Simulation summary

film of Zr(0001) on Sc₂O₃(110) by r²SCAN+rVV10 (remark: this method failed a lab check: a work of adhesion's change between two substrates) → interfacial work of separation 1.84 J m⁻², interfacial work of adhesion (bounded above by 2γ of the metal) 1.84 J m⁻², contact angle 93.3 deg